DFT results

* AlCr₅Se₈ (F-43m), calculated at 600 K: r²SCAN median heat-carrier MFP 70 nm, v_median of heat-carrying phonons 2.4 km/s, median lifetime of heat-carrying phonons 18 ps
* LiMnFeO4 (Imma), at 600 K: r2SCAN+U median heat-carrier MFP 39 nm, v_median of heat-carrying phonons 3.9 km/s, median lifetime of heat-carrying phonons 8.9 ps
* fluorcaphite (SrCa₄(PO₄)₃F), calculated at 300 K: r²SCAN median heat-carrier MFP 11 nm, v_median of heat-carrying phonons 3.2 km/s, median lifetime of heat-carrying phonons 3.6 ps
* Zn₃CoFe₈O₁₆ (P-4m2), calculated at 600 K: r2SCAN+U median heat-carrier MFP 84 nm, v_median of heat-carrying phonons 3.7 km/s, median lifetime of heat-carrying phonons 16 ps
* o'-P₂O₅ (Pnma), calculated at 300 K: r2SCAN+rVV10 median heat-carrier MFP 18 nm, v_median of heat-carrying phonons 3.4 km/s, median lifetime of heat-carrying phonons 5.9 ps
* MnV₂Se₄ (C2/m), calculated at 300 K: r²SCAN median heat-carrier MFP 20 nm, v_median of heat-carrying phonons 2.4 km/s, median lifetime of heat-carrying phonons 8.3 ps
* Ca₂BiO₂(AsO₄) (Cmc2₁), calculated at 300 K: r²SCAN median heat-carrier MFP 18 nm, v_median of heat-carrying phonons 2.4 km/s, median lifetime of heat-carrying phonons 7.9 ps
* Mn₂Pd₃O₈ (C2/m), calculated at 300 K: r2SCAN+U median heat-carrier MFP 89 nm, v_median of heat-carrying phonons 3.3 km/s, median lifetime of heat-carrying phonons 23 ps
* InSbSe₄ (P2/m), calculated at 600 K: r2SCAN+rVV10 median heat-carrier MFP 12 nm, v_median of heat-carrying phonons 2.1 km/s, median lifetime of heat-carrying phonons 5.2 ps
* Au₃P₁₁ (Cm), calculated at 300 K: r²SCAN median heat-carrier MFP 3.5 nm, v_median of heat-carrying phonons 1.6 km/s, median lifetime of heat-carrying phonons 2.0 ps
* NiCN₂ (P6₃/mmc), calculated at 300 K: r²SCAN median heat-carrier MFP 25 nm, v_median of heat-carrying phonons 3.6 km/s, median lifetime of heat-carrying phonons 5.9 ps
* LaY₃Se₆ (P2₁/m), calculated at 300 K: r2SCAN+rVV10 median heat-carrier MFP 22 nm, v_median of heat-carrying phonons 2.1 km/s, median lifetime of heat-carrying phonons 11 ps
* CdGe₂O₅ (P-1), calculated at 600 K: r²SCAN median heat-carrier MFP 4.5 nm, v_median of heat-carrying phonons 2.6 km/s, median lifetime of heat-carrying phonons 1.9 ps
* PON (I212121), at 300 K: r²SCAN median heat-carrier MFP 58 nm, v_median of heat-carrying phonons 5.3 km/s, median lifetime of heat-carrying phonons 10 ps
* CuNi₂IrO₆ (R3), calculated at 300 K: r2SCAN+U median heat-carrier MFP 49 nm, v_median of heat-carrying phonons 3.1 km/s, median lifetime of heat-carrying phonons 14 ps
* Co₅B₁₆ (Pmma), calculated at 300 K: r²SCAN median heat-carrier MFP 73 nm, v_median of heat-carrying phonons 5.0 km/s, median lifetime of heat-carrying phonons 14 ps
* GeS (P21/m), at 300 K: r2SCAN+rVV10 median heat-carrier MFP 19 nm, v_median of heat-carrying phonons 2.1 km/s, median lifetime of heat-carrying phonons 9.2 ps
* WMoTe2Se2 (P-6m2), at 600 K: r2SCAN+rVV10 median heat-carrier MFP 47 nm, v_median of heat-carrying phonons 2.4 km/s, median lifetime of heat-carrying phonons 18 ps
* MgFeRhO4 (P4122), at 600 K: r2SCAN+U median heat-carrier MFP 68 nm, v_median of heat-carrying phonons 3.5 km/s, median lifetime of heat-carrying phonons 16 ps
* Ca₅As₄ (Cmce), calculated at 600 K: r2SCAN+rVV10 median heat-carrier MFP 8.4 nm, v_median of heat-carrying phonons 2.6 km/s, median lifetime of heat-carrying phonons 2.8 ps
* fergusonite LuTaO₄ (C2/c), calculated at 300 K: r²SCAN median heat-carrier MFP 22 nm, v_median of heat-carrying phonons 2.6 km/s, median lifetime of heat-carrying phonons 8.0 ps
* LiBaSb (P6₃/mmc), calculated at 300 K: r2SCAN+rVV10 median heat-carrier MFP 26 nm, v_median of heat-carrying phonons 1.7 km/s, median lifetime of heat-carrying phonons 15 ps
* face-centered cubic Co, calculated at 300 K: r²SCAN median heat-carrier MFP 31 nm, v_median of heat-carrying phonons 2.7 km/s, median lifetime of heat-carrying phonons 8.6 ps
* CuInSnS4 (Imma), at 300 K: r²SCAN median heat-carrier MFP 85 nm, v_median of heat-carrying phonons 2.6 km/s, median lifetime of heat-carrying phonons 24 ps